First-principles data

Task: estimate the HSE06 + SOC result for mobile holes (h⁺) in ScSb3S6 (P21/m).
Answer: Seebeck coefficient at 900 K (doping 1e+18 per cm³) 638 μV/K, Seebeck coefficient at 900 K (doping 1e+19 per cm³) 442 μV/K, Seebeck coefficient at 900 K (doping 1e+20 per cm³) 245 μV/K and Seebeck coefficient at 900 K (doping 1e+21 per cm³) 66 μV/K

Q: What does r²SCAN give for Li6Zn2Ta5Sb5O30 (P1)?
A: The formation energy is -2.29 eV per atom.

Task: estimate the r²SCAN result for a (011) slab of wurtz-kesterite Li2CoSnS4 (outermost layer Li0.5S (out of LiS), subsurface CoS, from the bulk band edges).
Answer: surface ionization energy 5.88 eV

Q: What does r²SCAN give for pyrochlore Dy2Ti2O7?
A: The formation energy is -3.67 eV per atom.

Q: What does r²SCAN give for a thin (100)-oriented layer of NbPt (approx. thickness 9 Å, V instead of the outermost Nb) (remark: doubtful)?
A: The work function is 4.45 eV.

Task: estimate the r2SCAN+rVV10 result for RbTlCdI4 (P21/m).
Answer: field gradient Vzz (Rb) -1.87 ×10²¹ V/m², field gradient's asymmetry (Rb) 0.64, quadrupole coupling size (Rb) 6.03 MHz, highest NQR line (Rb) 3.22 MHz, field gradient Vzz (Tl) -4.11 ×10²¹ V/m² and field gradient's asymmetry (Tl) 0.74

Q: What does r²SCAN give for cubic inverse Heusler Mn2RhGa?
A: The states at the Fermi level is 0.55 per eV per atom.

Q: What does rVV10 give for SO2 (P212121) (at p = 8 GPa)?
A: The lowest optical phonon at the zone centre (negative if imaginary) is 92.39 cm⁻¹.